Simulation summary

WC gives Mg₂Cd₂S₃Se [Pmm2] a unit-cell volume of 195.7 Å³, a number of atoms in the cell of 8 and a volume per atom of 24.46 Å³.
PBE+D3(BJ) gives SnC₃ [Pmm2] a conventional cell volume (Z = 2) of 101.4 Å³.
DFT-PBEsol predicts that HfMn3Fe3SiGe5 [P2] has a volume of the conventional unit cell (13 atoms) of 169.7 Å³.
DFT-PBEsol gives MgLaNO [Pca21] a unit cell volume of 247.3 Å³, a number of atoms in the cell of 16 and a volume per atom of 15.46 Å³.
rev-vdW-DF2 gives FeOCl-type ZrNBr a volume of the conventional unit cell of 130.2 Å³ and a number of formula units Z of 2.
DFT-HSE06 predicts that TlMoHf₂ [Cmmm] has a cell volume V (Z = 2) of 162.1 Å³.
DFT-r2SCAN predicts that Ca3ZnS3Br2 [P3m1] has a volume of the conventional unit cell (Z = 1) of 232.5 Å³.
DFT-PBE predicts that Fe₃MnB₄ [Pm] has a unit-cell volume of 64.47 Å³ and a number of atoms in the cell of 8.
DFT-r2SCAN gives Pb₃NiTb₅ [P6₃/mcm] a conventional cell volume (Z = 2) of 488.0 Å³ and a volume per atom of 27.11 Å³.
HSE12 predicts that HfBaP₂O₈ [P3̄m1] has a volume of the unit cell (12 atoms) of 179.3 Å³ and a volume per atom of 14.94 Å³.
DFT-r2SCAN gives CaIn6 [P4/nbm] a unit cell volume (Z = 2) of 383.0 Å³.
DFT-r2SCAN gives Cd3Al2GaAs3Se3 [Cm] a volume of the conventional unit cell (Z = 2) of 610.7 Å³ and a volume per atom of 25.44 Å³.
DFT-r2SCAN gives D019 WCo3 [P63/mmc] a unit cell volume (Z = 2) of 92.00 Å³ and a volume per atom of 11.50 Å³.
r²SCAN+rVV10 gives NaClO₂·3H₂O [P1̄] a conventional cell volume of 258.7 Å³ and a number of atoms in the cell of 26.
DFT-HSE06 predicts that LaSc2NO2 [P-3m1] has a unit cell volume of 76.78 Å³ and a number of formula units Z of 1.
r²SCAN+SOC gives Ga₂PbTe₄ [Cccm] a unit cell volume of 917.7 Å³ and a number of atoms in the cell of 28.